Calculations on C36H36Fe2O2S2Sn (space group P1, triclinic) with r2SCAN+rVV10 yield a shortest H–C distance of 1.08 Å, a d_NN(C–C) of 1.38 Å, a shortest O–S distance of 1.50 Å, a shortest Fe–C distance of 2.01 Å and a shortest Sn–C distance of 2.14 Å.
Calculations on monoclinic LaVO3 with r2SCAN+U yield a shortest V–O distance of 1.98 Å and a shortest La–O distance of 2.39 Å.
Calculations on Sc3OCl7 (space group P3m1, trigonal) with r2SCAN+rVV10 yield a shortest Sc–O distance of 2.01 Å and a shortest Sc–Cl distance of 2.49 Å.
With r²SCAN, we obtain for MgHgS2 (space group P-4m2, tetragonal) a shortest Mg–S distance of 2.45 Å and a shortest Hg–S distance of 2.56 Å.
Calculations on Ba6PdSb2 (space group P-62m, hexagonal) with r2SCAN+rVV10 yield a shortest Ba–Pd distance of 3.34 Å and a shortest Ba–Sb distance of 3.51 Å.
Calculations on V2NiSi (space group P4/mmm) with r²SCAN yield a shortest Ni–Si distance of 2.47 Å and a d_NN(V–V) of 2.47 Å.
With r2SCAN+rVV10, we obtain for NaTiVTe4 (space group P1, triclinic) a shortest Ti–Te distance of 2.67 Å, a shortest V–Te distance of 2.71 Å and a shortest Na–Te distance of 3.11 Å.
With r2SCAN+U, we obtain for Na3FeF6 (space group P21/c) a shortest Fe–F distance of 1.93 Å and a shortest Na–F distance of 2.21 Å.
Calculations on TlSnSbBr6 (space group P42nm, tetragonal) with r2SCAN+rVV10 yield a shortest Sb–Br distance of 2.78 Å, a shortest Sn–Br distance of 2.90 Å and a shortest Tl–Br distance of 3.22 Å.
With r2SCAN+rVV10, we obtain for SrSb3Se6 (space group P21/m, monoclinic) a shortest Sb–Se distance of 2.63 Å and a shortest Sr–Se distance of 3.12 Å.
Calculations on PdRhIrO6 (space group P-31c, trigonal) with r²SCAN yield a shortest Ir–O distance of 1.95 Å, a shortest Rh–O distance of 1.97 Å and a shortest Pd–O distance of 2.09 Å.
With r2SCAN+rVV10, we obtain for RbKGeSeS2 (space group C2/m, monoclinic) a shortest Ge–S distance of 2.15 Å, a shortest Ge–Se distance of 2.30 Å, a shortest K–S distance of 3.19 Å and a shortest Rb–S distance of 3.36 Å.
Calculations on TiPt6Sb (space group P4/mmm) with r²SCAN yield a d_NN(Pt–Pt) of 2.75 Å, a shortest Ti–Pt distance of 2.75 Å and a shortest Pt–Sb distance of 2.81 Å.
Calculations on LiCmMo2O8 (space group I-4) with r²SCAN yield a shortest Mo–O distance of 1.78 Å, a minimum Cm–O interatomic distance of 2.42 Å and a shortest Li–O distance of 2.42 Å.
With r²SCAN, we obtain for Zr3NiRhCuAl3 (space group P-6, hexagonal) a shortest Ni–Al distance of 2.45 Å, a shortest Cu–Al distance of 2.67 Å, a shortest Rh–Al distance of 2.71 Å and a shortest Zr–Rh distance of 2.74 Å.
With r2SCAN+rVV10, we obtain for Cs2CePu2Se6 (space group C2/m) a shortest Ce–Se distance of 2.88 Å, a shortest Pu–Se distance of 2.91 Å and a shortest Cs–Se distance of 3.62 Å.